DFT results

r2SCAN meta-GGA gives K2VO6P [P2_1/m] a volume of the unit cell of 297.6 Å³ and a number of formula units Z of 2.
r2SCAN meta-GGA gives BiSnPd4 [F-43m] a unit cell volume of 442.4 Å³, a number of formula units Z of 4 and a volume per atom of 18.43 Å³.
r2SCAN meta-GGA gives Zr9Pb2Sn2C6 [C2/m] a unit-cell volume of 1304 Å³, a number of atoms in the cell of 76 and a volume per atom of 17.16 Å³.
DFT-LDA predicts that ScRbS2 [R-3m] has a unit cell volume (hexagonal axes) of 271.6 Å³ and a number of formula units Z of 3.
r2SCAN meta-GGA predicts that GaNi8Si2 [C2/m] has a unit-cell volume of 238.5 Å³ and a number of atoms in the cell of 22.
r2SCAN+rVV10 predicts that AlNiKF6 [P312] has a unit-cell volume (Z = 1) of 126.3 Å³ and a volume per atom of 14.03 Å³.
r2SCAN meta-GGA predicts that NbLaBa2O6 [Pn-3] has a conventional cell volume (Z = 4) of 652.0 Å³ and a volume per atom of 16.30 Å³.
GGA-PBEsol predicts that NbO2 [C2/m] has a unit-cell volume (Z = 8) of 319.2 Å³ and a volume per atom of 13.30 Å³.
GGA-PBEsol predicts that Al2Cu2IrRu [Fmm2] has a unit cell volume of 320.7 Å³, a number of atoms in the cell of 24 and a volume per atom of 13.36 Å³.
r2SCAN meta-GGA predicts that Zr2Au [C2/m] has a unit cell volume (Z = 4) of 252.5 Å³.
r2SCAN+rVV10 predicts that Sn3Se7 [P-1] has a unit cell volume (Z = 6) of 1611 Å³ and a volume per atom of 26.85 Å³.
r2SCAN meta-GGA predicts that AlHf7Ge15O48As [P1] has a cell volume (72 atoms) of 987.8 Å³.
r2SCAN meta-GGA gives AlGaZnO4 [P3m1] a cell volume of 71.89 Å³ and a number of formula units Z of 1.
MACE-MPA-0 (machine-learned potential) predicts that AlCoFe2 [P4/mmm] (remark: doubtful: it relaxed to a cell whose proportions differ from the given one's by over 8%) has a cell volume V (Z = 1) of 47.65 Å³.
PBE+D3(BJ) predicts that Al2CuS4 [R3m] has a unit cell volume (hexagonal axes) of 385.6 Å³ and a number of atoms in the cell of 21.
GGA-PBEsol gives AlIn3SbN3 [Pmm2] a unit cell volume of 142.3 Å³ and a number of atoms in the cell of 8.
r2SCAN meta-GGA predicts that AlCr2B2 MAB phase has a conventional cell volume of 93.90 Å³, a number of formula units Z of 2 and a volume per atom of 9.390 Å³.
r2SCAN meta-GGA gives MgCd2STe2 [I-4m2] a volume of the conventional unit cell of 374.3 Å³ and a number of formula units Z of 2.
GGA-PBEsol gives Cu3TaAs2I2 [Cmm2] a volume of the unit cell of 385.4 Å³ and a number of formula units Z of 2.
r2SCAN+rVV10 predicts that BeBiCl5 [C2/c] has a cell volume (56 atoms) of 1422 Å³ and a volume per atom of 25.39 Å³.
rVV10 predicts that Y2O2IBr [C2/m] has a cell volume of 544.7 Å³ and a number of formula units Z of 4.
r2SCAN meta-GGA predicts that InMn3C [Pm-3m] (remark: doubtful) has a volume of the unit cell of 67.65 Å³ and a number of atoms in the cell of 5.
GGA-PBE gives Sb2InP3 [P-6m2] a cell volume V of 162.8 Å³, a number of formula units Z of 1 and a volume per atom of 27.14 Å³.
EAM (force field) predicts that Al3AgCu3 [P1] has a cell volume of 104.7 Å³, a number of atoms in the cell of 7 and a volume per atom of 14.96 Å³.